{"formula": "α-anhydrous cadmium sulfate", "sg": "Pmn2_1", "xc": "revPBE", "volume of the unit cell [Å³]": 165.0, "number of formula units Z": 2, "volume per atom [Å³]": 13.75}
{"formula": "NbZr2TiSi4", "sg": "Pm", "xc": "PBE", "cell volume V (Z = 1) [Å³]": 131.6}
{"formula": "Cs2SiP2", "sg": "Ibam", "xc": "r2SCAN", "cell volume V [Å³]": 668.8, "number of formula units Z": 4}
{"formula": "MgSO3·5H2O", "sg": "Cm", "xc": "r²SCAN+rVV10", "cell volume [Å³]": 379.6, "number of formula units Z": 2}